hexagonal NbHfN$_2$ (P$\bar{6}$m2, No. 187) by r2SCAN → θ$_D$^el 584.8 K
TaNbC (P3m1) by PBEsol → θ$_D$^el 457.5 K